With HSE06, we obtain for Br₂ClHRb₄ [P2/m, no. 10] a minimum optical phonon frequency ω_min at the Γ point (imaginary modes negative) of 35.42 1/cm.
Calculations on the point defect V(Al) (q = 0) in AlCuS₄Zn₂ [I4̄2m, no. 121] (Al-rich limit) with r²SCAN yield a ΔEf without atomic relaxation of 5.87 eV.